formula & space group & method & result \\
\hline
VCo3 & P63/mmc & rev-vdW-DF2 & E_f -0.21 eV/atom \\
Mn2Ge & P6_3/mmc & GGA-PBEsol & magnetic moment per atom 1.40 Bohr magnetons per atom \\